Simulation summary

C6H4N2O5 (P212121) was studied in r2SCAN+rVV10, where its calculated minimum direct energy gap equals 2.48 eV. Within r²SCAN, Nb2Ni2Ru (P4/mbm, no. 127) is found to have a calculated bandgap of 0.00 eV. SrMgSn (Pnma, no. 62) was studied in r2SCAN + SOC (remark: The undoped crystal's own electrons and holes change the coefficient by 10 μV/K or more up to 10¹⁹ per cm³ at 300 K, up to 10²⁰ at 600 K and up to 10²⁰ at 900 K, and the second set's often at heavier doping and lower temperature too. Those values, of which some even have their sign reversed, hang on the overlap, and on giving electrons and holes the same relaxation time. r2SCAN can close a real gap. HSE06 gives these bands no gap), where its intrinsic conductivity per unit relaxation time (σ/τ) at T = 300 K equals 2.8 ×10¹⁸ per Ω m s, its intrinsic conductivity per unit relaxation time (σ/τ) at T = 600 K equals 6.0 ×10¹⁸ per Ω m s and its intrinsic conductivity per unit relaxation time (σ/τ) at T = 900 K equals 10 ×10¹⁸ per Ω m s. Within r²SCAN, AgCuF5 (P-1, no. 2) is found to have a distance to the convex hull of 0.0 meV per atom, an atomization energy per atom of 3.12 eV atom⁻¹ and a density of 4.79 g/cm3. Y3Ir7B2 (R-3m, no. 166) was studied in r²SCAN, where its asymmetry parameter of the electric field gradient at B equals 0.00. B on Si's site next to a vacancy of Ge in zinc-blende SiGe (F-43m) (an ordered alloy) was studied in HSE06 (remark: B_Si–v_Ge(0) can rearrange into a lower defect; B_Si–v_Ge(-1) can rearrange into a lower defect), where its charge-state transition level (0/-1) referenced to the VBM equals 0.47 eV and its charge-state transition level (0/-1) under the CBM equals 0.63 eV. Within DD-RSH-CAM, a N vacancy in orthorhombic ZnGeN2 (site 4a: 0.1 0.14 0.39) (remark: further charges may be stable) is found to have a charge-state transition level (+3/+1) referenced to the VBM of 0.70 eV, a charge-state transition level (+3/+1) under the CBM of 3.05 eV, a charge-state transition level (+1/0) referenced to the VBM of 3.15 eV, a charge-state transition level (+1/0) under the CBM of 0.61 eV, a charge-state transition level (0/-1) referenced to the VBM of 3.57 eV and a charge-state transition level (0/-1) under the CBM of 0.19 eV. Within r2SCAN shifted to the HSE06 gap, Lu2MoO6 (I-42m, no. 121) is found to have an ordinary refractive index at 589 nm of 2.08 and a refractive index nc at 589 nm of 2.12. Within r²SCAN, Y3Ru3Ga (Cmcm, no. 63) is found to have a DOS(EF) of 0.61 per eV per atom. CeMoO4Cl (Pc, no. 7) was studied in r2SCAN+U, where its calculated bandgap equals 1.29 eV. TaNbRuRh (I-4m2, no. 119) was studied in r²SCAN, where its magnitude of CQ(Nb) equals 5.17 MHz, its highest Nb NQR frequency equals 0.862 MHz, its EFG Vzz (Ru) equals 2.61 ×10²¹ V/m², its asymmetry parameter of the electric field gradient at Ru equals 0.00, its magnitude of CQ(Ru) equals 29.0 MHz and its highest Ru NQR frequency equals 8.70 MHz. Within sX-LDA, an atomically thin sheet of ordered WSe1.5Te0.5 (P2/m, no. 10) (1L) (remark: doubtful) is found to have a VBM depth below vacuum of 5.72 eV. Within r2SCAN+rVV10, Te substituting for Sb in Cs2K2ZnSb2 (R-3m) (1 in 8) is found to have a substitution energy E_sub of -0.06 eV. CsRbSnS3 (C2/m, no. 12) was studied in r2SCAN+rVV10, where its mh* along b equals 1.2 mₑ, its effective hole mass along a direction tilted 2° from the normal to the a–b plane equals 4.9 mₑ and its mh* (2° from a) equals 12 mₑ. Experiment gives CeB6 (Pm-3m) a C44 of 81 GPa (CsCl-type). Within rVV10, CeB6 (Pm-3m, no. 221) is found to have a single-crystal elastic constant C33 of 481 GPa, a single-crystal elastic constant C44 of 73.2 GPa and a single-crystal elastic constant C66 of 73.2 GPa. Within r²SCAN, SrHfGe2O7 (C2) is found to have an optical permittivity ε_opt of 3.37, a lattice contribution to the static dielectric constant of 8.77, an index of refraction of 1.84, a birefringence Δn of 0.045, a sub-bandgap reflectance of 0.087 and an optical polarizability of 16.0 Å³ per formula unit. Within r²SCAN, Ba2Sr2PdAu2 (C2/m, no. 12) is found to have a n(Ba 5p) per atom summed over filled states of 6.0, a Ba 5p-band center vs. EF (occupied states) of -14.10 eV, a n(Pd 4d) per atom summed over filled states of 9.7, a Pd 4d-band center vs. EF (occupied states) of -2.83 eV, a n(Au 5d) per atom summed over filled states of 9.9 and an Au 5d-band center vs. EF (occupied states) of -4.62 eV. Ac2H5 (I4_1/amd, no. 141) was studied in r²SCAN, where its atomic volume equals 14.4 A^3/atom. Zr6TaIn5 (Cmmm, no. 65) was studied in r²SCAN, where its resistivity × MFP, worst axis equals 33.5 ×10⁻¹⁶ Ω m². Within PBEsol, Cd2Mg3SSe4 (R3m, no. 160) is found to have a lowest optical-branch frequency at the BZ center (negative for an imaginary mode) of 26.16 cm^-1. Within r2SCAN+U, a (11-20)-oriented Sr3YFeO6 surface (R-3c, no. 167) (top layer 2 Sr, then 2 O) is found to have a local moment on the iron atoms nearest the surface of 3.88 μ_B. Within r2SCAN+rVV10, Tl2Sr3I8 (C2/m, no. 12) is found to have a [10−1] hole mass of 1.7 mₑ, a mh* along b of 4.0 mₑ and an effective hole mass along a direction tilted 22° from the normal to the a–b plane of 4.6 mₑ. Within r²SCAN, Mn2SnS4 (Cmmm, no. 65) is found to have an average Bader volume per Mn atom of 11.6 Å³, an average Bader volume per Sn atom of 14.0 Å³ and an average Bader volume per S atom of 25.9 Å³. Ba2CrTe3 (Pnma, no. 62) was studied in r2SCAN+rVV10, where its Fermi-level DOS projected onto Ba 5d orbitals (per eV per Ba atom) equals 0.10, its Fermi-level DOS projected onto Cr 3d orbitals (per eV per Cr atom) equals 1.24, its Fermi-level DOS projected onto Te 5s orbitals (per eV per Te atom) equals 0.010 and its Fermi-level DOS projected onto Te 5p orbitals (per eV per Te atom) equals 0.38. RbLuS2 (R-3m, no. 166) was studied in r2SCAN+rVV10, where its rms vibrational amplitude of rubidium along a single axis at T = 0 K equals 0.049 angstrom, its rms vibrational amplitude of lutetium along a single axis at T = 0 K equals 0.034 angstrom and its rms vibrational amplitude of sulfur along a single axis at T = 0 K equals 0.050 angstrom. Tl4Se2S (Cmcm, no. 63) was studied in r2SCAN+rVV10, where its average Bader volume per Tl atom equals 29.4 Å³, its average Bader volume per Se atom equals 32.2 Å³ and its average Bader volume per S atom equals 29.2 Å³. Mg2Pt3Zn2 (C2/m, no. 12) was studied in r²SCAN, where its average interband dielectric loss factor ε″ over the 800–2500 nm band equals 42. Within r2SCAN+rVV10, In2ZrNb2S6 (R32, no. 155) is found to have an atomic volume of 22.4 A^3/atom. Within r2SCAN+rVV10, RbTlGeOSe2 (C2/m, no. 12) is found to have an EFG Vzz (Rb) of 3.58 ×10²¹ V/m², an asymmetry parameter of the electric field gradient at Rb of 0.42, a magnitude of CQ(Rb) of 11.6 MHz, a highest Rb NQR frequency of 5.95 MHz, an EFG Vzz (Tl) of -13.6 ×10²¹ V/m² and an asymmetry parameter of the electric field gradient at Tl of 0.63. MoTiSiGe3 (C2, no. 5) was studied in HSE06, where its lowest optical-branch frequency at the BZ center (negative for an imaginary mode) equals 123.4 cm^-1. Within r²SCAN, Ba3YRu2O9 (P-3m1, no. 164) is found to have a DOS(EF) of 0.18 per eV per atom. The Mössbauer signal from 121Sb nuclei in Ba2Rh4SnSb3 (P-4m2, no. 115) was studied in r²SCAN, where its mean isomer shift δ with respect to InSb equals 1.29 mm/s.